Computed values

compound & symmetry & case & functional & remark & result \\
\hline
cubic GaP & - & vacancy–N complex ($\mathrm{V_{Ga}}$–$\mathrm{N_{P}}$) & DFT-HSE06 & N_P–v_Ga can rearrange into a lower defect; v_Ga can rearrange into a lower defect & E$_b$ (isolated defects minus complex) for p-type limit, E$_F$ = E$_v$ 0.05 eV; E$_b$ (isolated defects minus complex) for E$_F$ = E$_v$ + E$_g$/2 0.51 eV; E$_b$ (isolated defects minus complex) for n-type limit, E$_F$ = E$_c$ 0.51 eV; E$_b$ (isolated defects minus complex) for neutral pair from neutral constituents 0.05 eV \\
SrAg$_2$Al$_2$ & I4/mmm & - & DFT-r2SCAN & - & average Bader volume of Sr 19.7 Å^3; average Bader volume of Ag 30.8 Å^3; average Bader volume of Al 14.6 Å^3 \\
Mg$_3$Pd$_2$Ga$_7$ & R$\bar{3}$m & - & DFT-r2SCAN & - & Fermi-level DOS projected onto Pd 4d orbitals (per eV per Pd atom) 0.19; Fermi-level DOS projected onto Ga 4s orbitals (per eV per Ga atom) 0.11; Fermi-level DOS projected onto Ga 4p orbitals (per eV per Ga atom) 0.34 \\
BaSr5TiRu3SbO18 & R3 & - & DFT-HSE06 & - & theoretical energy band gap 1.47 eV \\
Cr$_2$AsTe$_6$ & P$\bar{3}$1m & - & r2SCAN+rVV10 & - & E$_{exfol}$ 31.7 meV/Å²; exfoliation energy per atom 150 meV atom⁻¹; exfoliation energy of the unrelaxed monolayer 40.9 meV/Å²; monolayer density of states at the Fermi level 0.46 per eV per atom; monolayer work function 5.45 eV \\
Zn$_3$SeS$_2$ & Cc & holes in the valence band & r2SCAN + spin-orbit coupling & - & (PF/τ)_max (300 K, abs(S) ≥ 100 μV/K) 11 ×10¹⁰ W/(m K² s) \\
Nb$_2$WMn & P4/mmm & - & DFT-r2SCAN & - & abs. cross section per particle volume (small sphere in water, 400–700 nm) 11 μm²/μm³; abs. cross section per particle volume (small sphere in water, 700–1350 nm) 3.2 μm²/μm³ \\
Ti2Ta4C3S3 & C2/c & - & DFT-r2SCAN & - & V$_{zz}$(Ti) 1.17 ×10²¹ V/m²; quadrupole asymmetry parameter for titanium 0.02; absolute value of eQV_zz/h at the titanium nucleus 6.98 MHz; position of the highest-frequency peak in the titanium NQR spectrum 1.50 MHz \\
CsRbLi$_2$HfSe$_4$ & P2 & - & PET-OMAD-S+D3(BJ) (machine-learned potential) & without LO-TO splitting & highest Γ-point phonon frequency 443 cm-1 \\
MnCo$_6$Al$_5$ & Cmmm & - & DFT-r2SCAN & - & N(E$_F$) 0.37 per eV per atom \\
LaFeO$_2$(O$_2$) & P$\bar{1}$ & - & r2SCAN+U & - & incompressibility 114 GPa \\
Fe$_2$Rh$_5$Pt & I4/mmm & - & MS-PBEl & - & magnetic moment 0.97 μ_B/atom \\
KNpO$_2$(NO$_3$)$_3$ & C2/c & - & r2SCAN and HSE06 & - & ν of the strongest IR band 1537 cm-1; IR intensity of the most intense mode 1552 km/mol; total infrared absorption intensity 6630 km/mol; wavenumber of the highest-lying longitudinal polar phonon 1588 cm-1 \\
cubic inverse perovskite Ca$_3$GeO & - & +1.5% uniaxial strain along [001], other dimensions held & DFT-PBEsol & - & lowest zone-centre optic mode frequency (negative when imaginary) 98.37 cm-1 \\
InB3N2Sb2 & P-4m2 & - & DFT-r2SCAN & - & volume per atom 14.2 Å3/atom \\
Fr$_2$RbGaF$_6$ & Fm$\bar{3}$m & - & DFT-HSE06 & - & theoretical minimum direct energy gap 8.10 eV; bandgap calculated with spin–orbit coupling (SOC) 7.82 eV; theoretical spin-orbit-corrected direct band-gap energy 7.84 eV \\
K2ThSeS2 & C2/m & - & r2SCAN+rVV10 & - & effective mass of electrons 0.93 m₀ \\
Y$_2$Pd$_2$Pt$_4$B & I4/mmm & - & DFT-r2SCAN & - & total DOS at the Fermi energy calculated with SOC 0.45 per eV per atom \\
Ti$_5$Mn$_7$ & P$\bar{3}$m1 & - & r2SCAN + spin-orbit coupling & - & magnetocrystalline anisotropy energy per unit volume -0.97 MJ/m³; E$_{MAE}$ -0.15 meV per magnetic atom; spin magnetization μ₀M 0.51 T \\
Pb$_5$MnSb$_2$O$_{11}$ & Cmcm & - & r2SCAN+U & - & theoretical energy band gap 1.60 eV \\
I4/mmm indium(101) on Im$\bar{3}$m niobium(110), coincidence cell 2 & - & - & r2SCAN+rVV10 & - & interfacial work of separation 2.64 J/m^2; shortest nearest-neighbor distance across the interface 2.86 Å; contact potential difference Φ(In) − Φ(Nb) -0.660 eV \\
CsNa$_2$TaSe$_3$O & Cm & at 3 GPa & DFT-HSE06 & - & cell parameter a 8.872 Å; unit-cell edge length b 10.03 Å; unit-cell parameter c 5.697 Å; density ρ 4.913 g/cm3; average distance from each atom to its closest neighbor 2.331 Å; shortest O–X distance (X in the first shell) 1.780 Å \\
Zr$_2$TiTe$_6$ & C2/m & - & r2SCAN+rVV10 & - & CIELAB lightness L* 64; CIELAB a* 6; CIE b* 1; chroma (C*$_{ab}$) 6 \\
MgSb$_4$Se$_7$ & C2/m & - & r2SCAN+rVV10 & - & Pugh ratio (K/G) 1.66; longitudinal acoustic velocity 3.22 km s⁻¹; sound velocity v$_T$ (shear mode) 1.86 km s⁻¹; mean sound velocity v$_m$ 2.06 km s⁻¹; T$_D$ 205 K; minimum lattice contribution to the thermal conductivity 0.43 W/m·K \\